Formula	Symmetry	Theory	Result
La2YCu3O6	C2/m, No. 12	DFT (r2SCAN)	volume of the unit cell 411.0 Å³; number of atoms in the cell 24
Mg4NbRh5	P4/mmm, No. 123	DFT-PBEsol	volume of the unit cell (10 atoms) 149.5 Å³; volume per atom 14.95 Å³